Simulation summary

| formula | space group | case | method | remark | result |
|---|---|---|---|---|---|
| Cd2Hg2ZnS5 | R3m, no. 160 | under biaxial strain of -0.75% in the (0001) plane | r2SCAN | - | frequency of the lowest Γ-point optical mode (negative values denote imaginary frequencies) 18.22 1/cm |
| ZrTiPd2Cu2In2 | P-4m2, no. 115 | - | r2SCAN | - | L* 71; CIELAB a* 1; colour coordinate b* 4; chroma (C*ab) 4 |
| Sr5Mg4Ga | P4/mmm | - | r2SCAN | - | small-sphere absorption in water over the 400–700 nm range 35 μm²/μm³; small-sphere absorption in water over the 700–1350 nm range 8.8 μm²/μm³ |
| TaVCrRu | F-43m, no. 216 | - | r2SCAN | - | n(Ru 4d) per atom summed over filled states 7.2; Ru 4d-band center vs. EF (occupied states) -3.67 eV |
| Cu3AsS4 | Pmn21 | (100) surface, ending in Cu2S2 over CuAsS2, from the bulk band edges | HSE06 | - | valence band maximum below the vacuum level 6.19 eV |
| In8Sn3Bi2 | C2/m, no. 12 | - | r2SCAN | - | n(In 5s) per atom summed over filled states 1.4; In 5s-band center vs. EF (occupied states) -4.68 eV; n(In 5p) per atom summed over filled states 1.7; n(Sn 5s) per atom summed over filled states 1.6; Sn 5s-band center vs. EF (occupied states) -6.59 eV; n(Sn 5p) per atom summed over filled states 2.3 |
| CrSAt | Pmmn, no. 59 | - | HSE06 | - | theoretical electronic band gap 0.97 eV |
| La2CdZnAs2O2 | P-4m2, no. 115 | neutral La vacancy, 32-atom supercell, elemental reference states | HSE06 | doubtful: it includes the strain energy of another functional's geometry | energy of formation 9.07 eV |
| PNH2F2 | P21/c, no. 14 | - | r2SCAN+rVV10 | - | average Bader volume per P atom 13.8 Å3; average Bader volume per N atom 16.9 Å3; average Bader volume per H atom 3.1 Å3; average Bader volume per F atom 15.3 Å3 |
| TiRu4 | I4/m, no. 87 | - | PET-MAD-S 1.6 (machine-learned potential) | - | mean atomic volume 14.0 Å3/atom |
| Ca2Au15Bi2 | R-3m | - | r2SCAN | - | small-sphere absorption in water over the 400–700 nm range 23 μm²/μm³; small-sphere absorption in water over the 700–1350 nm range 3.6 μm²/μm³ |
| Rh(001) coating on MgGa2O4(001) | - | - | r2SCAN+rVV10 | this method failed a lab check: a work of adhesion's change between two substrates | work of separation 1.35 J/m2; work of adhesion (capped at twice the metal surface energy) 1.35 J/m2; contact angle 124 degrees |
| Co3SnO8 | P63mc, no. 186 | - | r2SCAN+U | - | asymptotic Curie temperature 15 K |
| Bi3O4Br | P4/mmm, no. 123 | - | PBEsol | - | electron effective mass 0.25 mₑ |
| Cu2U3Se7 | P63, no. 173 | - | r2SCAN | - | magnetisation μ0M 0.26 T |
| Rb2PtF6 | P-3m1 | at 300 K | r2SCAN | - | lattice thermal conductivity κL in the a direction 1.0 W/(m·K); b-direction phonon thermal conductivity kph 1.0 W/(m·K); lattice thermal conductivity along [001] 0.86 W/(m·K) |
| FrBi(SeO4)2 | R-3, no. 148 | - | r2SCAN shifted to the HSE06 gap | - | direct-transition absorption onset at α = 1 × 10⁴ cm⁻¹ 4.85 eV; theoretical absorption onset relative to the band gap 0.07 eV; direct-transition absorption onset at α = 10 × 10⁴ cm⁻¹ 5.28 eV; α_dir(589 nm) 0.00 per μm; theoretical maximum power conversion efficiency of a 0.5 μm thick solar cell from direct absorption 0.0 % |
| ScTaPt6 | P4/mmm, no. 123 | - | r2SCAN | - | resistivity–mean free path product along the worst axis 67.7 ×10⁻¹⁶ Ω m² |
| ScTi2Ni4Ge4 | Immm, no. 71 | - | r2SCAN | - | absorptive part of the interband relative permittivity at 0.5 eV 37; absorptive part of the interband relative permittivity at 0.75 eV 23; absorptive part of the interband relative permittivity at 1 eV 26; absorptive part of the interband relative permittivity at 1.25 eV 27; absorptive part of the interband relative permittivity at 1.5 eV 28; absorptive part of the interband relative permittivity at 2 eV 24 |
| TiMnTe4 | P-3m1, no. 164 | at 2 gigapascals | MS-B86bl | - | total magnetic moment per atom 0.50 Bohr magnetons per atom |
| K3Tb2DySe6 | C2/m, no. 12 | - | r2SCAN+rVV10 shifted to the HSE06 gap | - | index of refraction at 589 nm for light polarized perpendicular to the ab-plane 2.31; refractive index at 589 nm for light polarized along a 2.48; index of refraction along b at a wavelength of 589 nm 2.48 |
| indium gallium zinc oxide | P2/m, no. 10 | Zn-site Mg next to the In vacancy, ordered alloy structure | PBE0 | the host may rearrange around Mg_Zn–v_In(0); Mg_Zn–v_In(-2) can rearrange into a lower defect; Mg_Zn–v_In can rearrange into a lower defect | transition level ε(0/2-) measured from the VBM 1.62 eV |
| Ni2Fe2Pd3 | Cm, no. 8 | - | PBEsol | - | density of states within about 0.4 eV of the Fermi energy 1.165 states/eV per atom; spin polarization near the Fermi level -50.71 %; largest local spin magnetic moment μ_spin 2.929 μ_B |
| CsCdP3O9 | Pnma, no. 62 | - | HSE06 | - | theoretical direct gap Eg^dir 6.58 eV; theoretical band gap with SOC 6.42 eV |